{"formula": "monoclinic Ga4InN2P2Sb", "sg": "Cm, No. 8", "xc": "BLYP", "unit-cell volume [Å³]": 413.8, "number of atoms in the cell": 20}
{"formula": "orthorhombic GaAl5As6 (gallium aluminum arsenide)", "sg": "Pmm2, No. 25", "xc": "GFN1-xTB (tight binding)", "volume of the conventional unit cell (Z = 1) [Å³]": 264.7}
{"formula": "trigonal Mg2TaO3 (magnesium tantalum oxide)", "sg": "P-3m1, No. 164", "xc": "PET-OMat-S (machine-learned potential)", "volume of the unit cell [Å³]": 59.95, "number of formula units Z": 1}
{"formula": "monoclinic I2LaO", "sg": "C2/m, No. 12", "xc": "r2SCAN+rVV10", "volume of the conventional unit cell (16 atoms) [Å³]": 486.6}
{"formula": "WMo3Te7S", "sg": "Pm", "xc": "LDA", "volume of the unit cell [Å³]": 286.0, "number of formula units Z": 1}
{"formula": "B33 HfNi", "xc": "r²SCAN", "cell volume (8 atoms) [Å³]": 127.8, "volume per atom [Å³]": 15.98}
{"formula": "PdPtSi2", "sg": "Pmn21", "xc": "r²SCAN", "volume of the conventional unit cell (Z = 2) [Å³]": 119.4}
{"formula": "tetragonal Zr3TiV4Ge4 (zirconium titanium vanadium germanide)", "sg": "I4mm, No. 107", "xc": "r²SCAN", "unit-cell volume [Å³]": 394.0, "number of formula units Z": 2, "volume per atom [Å³]": 16.42}
{"formula": "CaBe2As2", "sg": "P-3m1", "xc": "r2SCAN+rVV10", "volume of the conventional unit cell [Å³]": 87.45, "number of formula units Z": 1}
{"formula": "trigonal CaZn2N2 (calcium zinc nitride)", "sg": "P-3m1, No. 164", "xc": "r²SCAN", "cell volume V [Å³]": 61.25, "number of formula units Z": 1}
{"formula": "In2AlAs3", "sg": "I-4m2", "xc": "r2SCAN+rVV10", "unit cell volume (12 atoms) [Å³]": 314.0}
{"formula": "tetragonal ZrTi2AgC (zirconium titanium silver carbide)", "sg": "P4/mmm, No. 123", "xc": "r²SCAN", "unit cell volume [Å³]": 80.05, "number of atoms in the cell": 5}
{"formula": "orthorhombic PS2Sc4Te", "sg": "Imma, No. 74", "xc": "PET-MAD-S 1.6 (machine-learned potential)", "volume of the unit cell (32 atoms) [Å³]": 645.3}
{"formula": "tetragonal Hf-Mo-W-Co compound Hf6MoWCo4", "sg": "I4/mmm, No. 139", "xc": "r²SCAN", "unit-cell volume [Å³]": 392.8, "number of formula units Z": 2, "volume per atom [Å³]": 16.37}
{"formula": "EuTa2S6", "sg": "P-1", "xc": "r²SCAN", "unit cell volume [Å³]": 416.3, "number of formula units Z": 2}
{"formula": "cubic Ni3PdSi8 (nickel palladium silicide)", "sg": "Pm-3m, No. 221", "xc": "PET-OMAD-S (machine-learned potential)", "unit-cell volume (12 atoms) [Å³]": 165.5}
{"formula": "orthorhombic Y-Pd-Ga compound YPdGa2", "sg": "Cmcm, No. 63", "xc": "r²SCAN", "unit cell volume (Z = 4) [Å³]": 293.3, "volume per atom [Å³]": 18.33}
{"formula": "cubic Ba2ZrIrO6 (barium zirconium iridium oxide)", "sg": "Fm-3m, No. 225", "xc": "r²SCAN", "cell volume (Z = 4) [Å³]": 552.0}
{"formula": "rhombohedral strontium zirconate (SrZrO3)", "sg": "R3m, No. 160", "xc": "PET-OMat-S+D3(BJ) (machine-learned potential)", "conventional cell volume (hexagonal axes) [Å³]": 215.0, "number of formula units Z": 3}
{"formula": "In3GaN4", "sg": "Pm", "xc": "GFN1-xTB (tight binding)", "volume of the conventional unit cell [Å³]": 128.9, "number of formula units Z": 1, "volume per atom [Å³]": 16.11}
{"formula": "tetragonal Sc-Zr-Au compound Sc2Zr2Au", "sg": "I4/mmm, No. 139", "xc": "PBEsol", "unit cell volume (10 atoms) [Å³]": 210.1, "volume per atom [Å³]": 21.01}
{"formula": "monoclinic Al2As6BGaIn2", "sg": "Cm, No. 8", "xc": "r2SCAN+D3(BJ)", "unit cell volume (Z = 2) [Å³]": 540.6}
{"formula": "monoclinic erbium chloride (ErCl3)", "sg": "C2/m, No. 12", "xc": "r2SCANh", "conventional cell volume (Z = 4) [Å³]": 498.2}
{"formula": "alpha-Sn", "sg": "Fd-3m", "xc": "PET-MAD-S 1.6 (machine-learned potential)", "cell volume (8 atoms) [Å³]": 285.0, "volume per atom [Å³]": 35.63}